Computed values

- K6Si2H5S4Cl [I4, no. 79]: HSE conventional cell volume 859.3 Å³, number of formula units Z 2
- Y-Sc-Zn compound Y5ScZn6 [Immm, no. 71]: GGA-PBEsol volume of the unit cell (Z = 2) 507.8 Å³
- Sn2CSi5 [Cmm2]: GGA-PBEsol unit cell volume 323.5 Å³, number of atoms in the cell 16
- Ca3BN3 [P4/mmm, no. 123]: GGA-PBEsol volume of the unit cell 99.90 Å³, number of atoms in the cell 7
- elpasolite Rb2KGaF6 [Fm-3m, no. 225]: DFT-LDA volume of the conventional unit cell 639.0 Å³, number of atoms in the cell 40
- TiNiGe2 (titanium nickel germanide) [Pmn21, no. 31]: r²SCAN unit cell volume 117.9 Å³, number of formula units Z 2
- B7N4As3 [I-4m2, no. 119]: PET-OMat-S (machine-learned potential) unit-cell volume 251.6 Å³, number of atoms in the cell 28
- hexavanadium tridecaoxide [C2/m, no. 12]: PBE+D3 volume of the conventional unit cell (Z = 2) 434.7 Å³
- thallium cadmium triiodide [Pnma, no. 62]: r²SCAN+rVV10 volume of the unit cell (20 atoms) 719.2 Å³
- Rh-Pt-Al compound RhPt4Al3 [Pbam, no. 55]: GGA-PBE volume of the conventional unit cell 234.1 Å³, number of atoms in the cell 16, volume per atom 14.63 Å³
- Mo-Sn-Pb compound Mo2SnPb3 [Fmm2, no. 42]: HSE cell volume 523.3 Å³, number of atoms in the cell 24
- thallium hafnium chloride [Fm-3m, no. 225]: r²SCAN+rVV10 unit cell volume 968.8 Å³, number of atoms in the cell 36
- PbCdSe2 [Amm2]: rev-vdW-DF2 unit cell volume (Z = 2) 212.8 Å³, volume per atom 26.60 Å³
- Ta6W4CuRh [I4/mmm]: HISS cell volume 392.6 Å³, number of atoms in the cell 24
- TiMoFe2As4 (titanium molybdenum iron arsenide) [Pm, no. 6]: PET-OMat-S (machine-learned potential) cell volume 125.1 Å³, number of formula units Z 1
- beryllium selenide [P-3m1, no. 164]: DFT-LDA unit cell volume 69.94 Å³, number of formula units Z 2, volume per atom 17.48 Å³
- indium [I4/mmm, no. 139]: PW91 unit cell volume 55.04 Å³, number of atoms in the cell 2, volume per atom 27.52 Å³
- TaFe7C [Cmmm]: r²SCAN cell volume V (18 atoms) 215.3 Å³
- C8H9Cl2NO4 [P-1, no. 2]: r²SCAN+rVV10 cell volume V 488.2 Å³, number of formula units Z 2, volume per atom 10.17 Å³
- Hg2GeSiBi4 [I-4, no. 82]: r²SCAN conventional cell volume 552.4 Å³, number of formula units Z 2
- Ni-Ru-Al compound NiRu2Al [F-43m, no. 216]: DFT-LDA unit-cell volume 202.2 Å³, number of atoms in the cell 16
- white tin (tin): r²SCAN unit cell volume 110.3 Å³, number of atoms in the cell 4, volume per atom 27.58 Å³
- bismuth sulfoiodide [Pmmn, no. 59]: r²SCAN unit cell volume 226.9 Å³, number of formula units Z 2, volume per atom 37.82 Å³
- GaAsAl4N2P4 [Cm, no. 8]: r²SCAN volume of the conventional unit cell 417.3 Å³, number of atoms in the cell 24